Calculated properties

trigonal RbAl(SeO4)2 (P-3m1, #164) / HSE06 / computed bandgap: 5.24 eV
tetragonal Cs3MgF5 (I4/mcm, #140) / HSE06 / computed bandgap: 7.06 eV
monoclinic Sc6BC (P2/m, #10), +1.6% biaxial strain in the (001) plane / PBEsol / computed bandgap: 0.00 eV
zeta′-Au5Sn / r²SCAN / computed bandgap: 0.00 eV [expt.: band gap 0 eV (a metal, no gap)]
monoclinic C2P2O6S2 (C2/c, #15), at 6 GPa / HSE06+D3(BJ) / computed bandgap: 2.76 eV
hexagonal RbZnP (P-6m2, #187), on the lattice of KZnP / PBEsol / computed bandgap: 1.03 eV
monoclinic Bi2TaVO8 (P2/c, #13), 2 + 2 superlattice / r2SCAN+rVV10 / computed bandgap: 2.99 eV
orthorhombic KZrSnF7 (Pmna, #53) / HSE06 / computed bandgap: 5.23 eV
Ba2LaInO5 (Cmc21) / HSE06 / computed bandgap: 3.86 eV
monoclinic SrAuO2 (C2/m, #12) / TM / computed bandgap: 1.58 eV
BaRh2GeP (I4mm) / HSE06 / computed bandgap: 0.00 eV
rhombohedral Sc3Y2Al2N7 (R-3m, #166) / TASK / computed bandgap: 1.06 eV
tetragonal LiBiO2 (P4/nmm, #129) / MGGAC / computed bandgap: 1.45 eV
cubic Mn3Ge (Pm-3n, #223) / PBEsol / computed bandgap: 0.00 eV [expt.: Mn3Ge (phase not stated): band gap 0 eV (a metal, no gap)]
tetragonal LiSr2Nb3O10 (I-4m2, #119) / HSE06 / computed bandgap: 3.01 eV
Mg2FeMoO6 (P1) / HSE06 / computed bandgap: 1.37 eV
monoclinic HgSn11(C2O4)12 (C2, #5) / HSE06 / computed bandgap: 2.85 eV
orthorhombic Pd2Au (Immm, #71) / HSE12s / computed bandgap: 0.00 eV
Sr2V0.25Mn0.75O4 (I4/mmm, #139), randomly substituted solid solution / HSE06 / computed bandgap: 1.63 eV
tetragonal Sr2BiAlO6 (I4/m, #87) / HSE06 / computed bandgap: 2.30 eV
monoclinic TmCuW2O8 (P2/c, #13) / r²SCAN (remark: 4f levels left out) / computed bandgap: 1.09 eV
monoclinic TiVB2 (P2_1/c, #14) / vdW-DF / computed bandgap: 0.00 eV
rock-salt magnesium selenide / HSE06 / computed bandgap: 2.71 eV [expt.: MgSe (zinc blende, F-43m): band gap 4.05 eV (300 K)]
tetragonal LaRu2Zn2C (P4/mmm, #123) / HSE06 / computed bandgap: 0.00 eV
trigonal InGaAsSb (P3m1, #156) / optB88-vdW / computed bandgap: 0.00 eV
In4Al2N3Sb3 (P3m1), at 0.5 GPa / SCAN / computed bandgap: 0.00 eV
GeMoTe3 (R-3) / r2SCAN+rVV10 / computed bandgap: 0.00 eV
tetragonal distrontium rhodate (Sr2RhO4) (I4_1/acd, #142) / HSE06 / computed bandgap: 1.24 eV
MgMnMo2N4 (P2/c) / HSE06 / computed bandgap: 1.45 eV
orthorhombic Ru3Ir4Co (Amm2, #38), +3% uniaxial strain along [100], other dimensions held / r²SCAN / computed bandgap: 0.00 eV
wurtzite zinc sulfide / HISS / computed bandgap: 3.99 eV [expt.: band gap 3.91 eV (2H, 2 K, gap at Gamma)]
orthorhombic C12H12EuNaO12 (C222_1, #20) / HSE06 / computed bandgap: 2.29 eV